DFT results

Within r²SCAN with HSE06 band edges, substitutional S on the P site (S_P) in MgCuP (#62) (at the allowed chemical potentials that minimize its formation energy) (remark: further charges may be stable) is found to have a ΔE_f(q = +1) with the Fermi energy at the VBM of 1.23 eV and a ΔE_f(q = 0) with the Fermi energy at the VBM of 1.72 eV.
Within r2SCAN, LaMgNiSi2 (#119) is found to have a reflectance (λ = 450 nm) of 45 %, a reflectance (λ = 550 nm) of 45 %, a reflectance (λ = 633 nm) of 47 % and a reflectance (λ = 650 nm) of 47 %.
an In2SeS2(100) slab (#109) (a half-occupied layer of S termination above In, from the bulk band edges) was studied in r²SCAN+rVV10, where its E_vac − E_VBM equals 6.09 eV.
Within r²SCAN+rVV10, TlBaBiBr6 (#163) is found to have an avg. Bader vol. (Tl) of 33.4 Å³, an avg. Bader vol. (Ba) of 29.1 Å³, an avg. Bader vol. (Bi) of 21.9 Å³ and an avg. Bader vol. (Br) of 43.3 Å³.
Within r2SCAN, Sc6IrGa5 (#65) is found to have a stiffness coefficient c11 of 176 GPa, a stiffness coefficient c12 of 23.4 GPa, a stiffness coefficient c13 of 84.2 GPa, a stiffness coefficient c22 of 179 GPa, a stiffness coefficient c23 of 78.4 GPa and a stiffness coefficient c33 of 126 GPa.
Within r²SCAN shifted to the HSE06 gap with spin–orbit coupling, KHI (#160) is found to have a n_⊥c (λ = 589 nm) of 1.77 and a refractive index at 589 nm for light polarized along c of 1.78.
Ge5STe4 (R-3m) was studied in MS2, where its V/N equals 24.2 A^3/atom.
MgTi5Zn6 (#71) was studied in r2SCAN, where its modulus of rigidity equals 55.9 GPa, its elastic modulus equals 142 GPa, its transverse contraction ratio equals 0.27, its D_calc equals 5.82 g/cc, its bulk modulus equals 104 GPa and its universal anisotropic index equals 2.1.
Cd2SePo (I-42d) was studied in r2SCAN, where its electron band mass equals 0.03 m0.
Within r²SCAN+U, BaFe2(PO4)2 (#1) (evaluated at temperature T = 300 K) is found to have a lattice thermal conductivity κ_L of an individual 100 nm crystallite along the a axis of 2.8 W/(m·K), a lattice contribution to the thermal conductivity along b within one grain of size 100 nm of 3.0 W/(m·K) and a lattice thermal conductivity along the c axis within a single 100 nm grain of 1.5 W/(m·K).
chalcopyrite ZnSiP2 (I-42d) (+2% biaxial strain in the (100) plane) was studied in r2SCAN, where its E_strained − E_unstrained equals 7.068 meV/atom and its half-trace of the in-plane stress tensor (compression negative) equals 3.040 GPa.
La3GaO6 (Cmc21) was studied in r2SCAN, where its average sound velocity v_m equals 3.10 km/s, its maximum speed of sound in any direction equals 6.13 km/s, its speed of the slowest acoustic mode in its slowest direction equals 2.37 km/s, its polycrystalline specific acoustic impedance ρv_L equals 33.8 MRayl and its Cahill minimum thermal conductivity κ_min at 300 K equals 0.87 W/(m·K).
Substitutional C on the O site (C_O) in beta-silver vanadium trioxide (#8) (Wyckoff position 2a at (0.43, 0, 0.85), chemical potentials set by the host's decomposition phases) was studied in r²SCAN with HSE06 band edges, where its ΔE_f(q = +2) with the Fermi energy at the VBM equals 3.33 eV, its ΔE_f(q = +1) with the Fermi energy at the VBM equals 4.73 eV, its ΔE_f(q = -1) with the Fermi energy at the VBM equals 8.93 eV and its ΔE_f(q = -2) with the Fermi energy at the VBM equals 11.29 eV.
Within r²SCAN with HSE06 band edges, a F antisite on the S site (F_S) in alpha-yttrium sulfide fluoride (at the allowed chemical potentials that minimize its formation energy) is found to have a defect formation enthalpy with the Fermi energy at midgap of -0.49 eV.
YNi2GaSi (#129) was studied in r2SCAN, where its electron-phonon coupling strength equals 0.43, its share of the total EPC constant due to the three lowest-frequency phonon branches equals 26 %, its superconducting transition temperature equals 0.49 K, its anisotropic T_c equals 0.53 K, its McMillan superconducting critical temperature equals 0.57 K and its critical temperature T_c estimated with the Allen–Dynes equation equals 0.57 K.
Within r2SCAN, Bi2MgRuO6 (P21/c) is found to have a conduction-band density-of-states effective mass of 11 m0, an effective density of states for electrons at T = 300 K of 8.6e+20 cm⁻³, a splitting between the lowest CB and the next like-spin CB of 0.00 eV, a hole eff. mass of 11 m0, a hole DOS effective mass of 16 m0 and a valence band effective density of states N_v at 300 K of 1.6e+21 cm⁻³.
Within r²SCAN+rVV10 with HSE06 band edges, Pnma YCuS2(100) on Pa-3 MgSe2(100) is found to have a VBM of YCuS2 relative to MgSe2 of -0.20 eV and a CBM of YCuS2 relative to MgSe2 of -0.21 eV.
Within r2SCAN, CeHoZn2As2O2 (#99) (remark: 4f levels left out) is found to have a total magnetization excluding the 4f moments of holmium of 1 μB per formula unit and a net magnetisation with the 4f moments on Ho omitted of 0.082 T.
a Li2CoW2O8(001) slab (#2) was studied in r²SCAN+U, where its adsorption energy for H2O bound to a cationic metal or metalloid centre equals -0.85 eV, its adsorption energy for CO bound to a cationic metal or metalloid centre equals -0.31 eV and its adsorption energy difference (CO minus H2O) at a metal or metalloid cation site equals 0.54 eV.
Within r²SCAN+rVV10, CsPrTeCl2 (#62) is found to have an E_form of -2.23 eV per atom.
NbNi3 (#59) (evaluated at temperature T = 600 K) was studied in r2SCAN, where its median mean free path of heat-carrying phonons equals 6.4 nm, its median speed of heat-carrying phonons equals 2.5 km/s and its thermal-conductivity-weighted median phonon lifetime equals 3.2 ps.
Within r2SCAN, CuHg2AlS4 (#82) is found to have an E_form of -0.59 eV per atom.
Within r²SCAN+U shifted to the HSE06 gap, YBiNi2O6 (R3) is found to have a n_⊥c (λ = 589 nm) of 2.39 and a refractive index at 589 nm for light polarized along c of 2.27.
Within r2SCAN, NdPtIn (#189) is found to have a Nd 5d projected DOS at the Fermi level (states/eV per Nd atom) of 1.04, a Pt 5d projected DOS at the Fermi level (states/eV per Pt atom) of 0.26, an In 5s projected DOS at the Fermi level (states/eV per In atom) of 0.037 and an In 5p projected DOS at the Fermi level (states/eV per In atom) of 0.89.
YIn4 (#74) was studied in r2SCAN, where its average QTAIM charge of Y equals 1.50 e and its average QTAIM charge of In equals -0.37 e.
Within HSE06, YMg2PaS6 (#146) is found to have a calculated E_g of 3.21 eV.
Within r2SCAN, Mn2Al3Si2 (#8) is found to have a stiffness coefficient c11 of 277 GPa, a stiffness coefficient c12 of 66.4 GPa, a stiffness coefficient c13 of 60.2 GPa, a stiffness coefficient c22 of 208 GPa, a stiffness coefficient c23 of 59.2 GPa and a stiffness coefficient c33 of 272 GPa.
W2SO5 (#99) was studied in PET-OMAD-S (machine-learned potential), where its arithmetic mean of the Voigt and Reuss shear moduli equals 39.37 GPa, its Young's modulus (Voigt–Reuss–Hill average) equals 93.40 GPa, its ω_max(Γ) of the simulation cell equals 1032 cm-1 and its Hill-averaged Poisson ratio equals 0.186.
the bixbyite-structured In2O3(110)–Ag(111) interface was studied in r²SCAN+rVV10 (remark: this method failed a lab check: a work of adhesion's change between two substrates), where its work of separation W_sep equals 1.26 J m⁻², its adhesion work (no more than twice the surface energy of the metal) equals 1.26 J m⁻² and its equilibrium wetting angle θ_eq equals 89.2 °.
Cu2InAlSe4 (#121) was studied in r2SCAN (remark: without LO-TO splitting), where its top zone-centre optical mode equals 368 cm-1.
Within r2SCAN, MgBe2S3 (#9) is found to have a wavenumber of the most intense Raman band of 301 cm-1, an area fraction of the most intense Raman line in per cent of 34, a scattering efficiency of the most intense Raman band of 52 ×10⁻⁹ per cm per sr, a total Raman scattering efficiency of 150 ×10⁻⁹ per cm per sr and an orientationally averaged clamped-ion permittivity of 4.55.
Within r2SCAN, stannite-type Cu2HgSiTe4 is found to have a calculated largest gap near E_F of 0.288 eV and a calculated highest occupied to lowest unoccupied eigenvalue gap of 0.288 eV.